1. orthorhombic NbTaMo4 in Cmm2: PET-OMAD-S (machine-learned potential) volume of the unit cell 191.9 Å³, number of formula units Z 2
2. trigonal ScAlN2 in P3m1: MACE-MPA-0 (machine-learned potential) unit cell volume 149.9 Å³, number of formula units Z 3
3. Pb5CdSe3Te3 in P3m1: r²SCAN cell volume (Z = 1) 370.9 Å³
4. rhombohedral KErIn2I6 in R3: r2SCAN+rVV10 cell volume (hexagonal axes, Z = 3) 1318 Å³
5. hexagonal WO3 in P6_322: SCAN unit cell volume 94.45 Å³, number of formula units Z 2
6. Ti2Ta3Nb3 in Immm: SevenNet-0 (machine-learned potential) cell volume 286.9 Å³, number of atoms in the cell 16
7. PdCoO2 delafossite: MACE-MPA-0 (machine-learned potential) unit-cell volume (hexagonal axes) 131.9 Å³, number of formula units Z 3
8. tetragonal ErPO4: PBE0 cell volume V (Z = 4) 280.1 Å³, volume per atom 11.67 Å³
9. open-framework Si (Si24) in Cmcm: PET-OMAD-S (machine-learned potential) unit-cell volume (24 atoms) 517.3 Å³, volume per atom 21.56 Å³
10. YVO4 in I41/amd: r2SCAN+rVV10 volume of the unit cell 316.6 Å³, number of atoms in the cell 24
11. monoclinic Cs3Cu5O4 in P2_1/c: r2SCAN+U unit cell volume (Z = 4) 1100 Å³
12. orthorhombic TaTi2Mo9 in Immm: r2SCAN+SOC unit-cell volume 378.0 Å³, number of formula units Z 2